Q: What does r2SCAN give for cubic K8Li6Be6GeF30 [Pm-3, #200]?
A: The high-frequency dielectric constant is 1.69.

Task: estimate the r2SCAN result for Ca5MgP4 [Pmn21].
Answer: high-frequency dielectric constant 7.32

Q: What does HSE06 give for orthorhombic TaOF3 (tantalum oxytrifluoride) [Cmcm, #63]?
A: The high-frequency dielectric constant is 2.39, the lowest optical phonon frequency ω_opt(Γ) is -18 cm⁻¹ and the highest zone-centre vibrational frequency including the LO shift is 924 cm⁻¹.

Q: What does r2SCAN give for SrBr2O4 [Fddd]?
A: The high-frequency dielectric constant is 3.66, the lowest optical phonon frequency ω_opt(Γ) is -41 cm⁻¹ and the highest zone-centre vibrational frequency including the LO shift is 737 cm⁻¹.